Computed values

NiAs2O4 [P42/mbc], evaluated at temperature T = 600 K
functional: r2SCAN+U
cubic forces at classical thermal displacements percent of harmonic: 22
four phonon percent of heat carrying phonons scattering: 21
tunnelling percent of conductivity: 16

MgInGaSe4 [I-4], at 300 K
functional: r2SCAN+rVV10
cubic forces at classical thermal displacements percent of harmonic: 19
four phonon percent of heat carrying phonons scattering: 8
tunnelling percent of conductivity: 1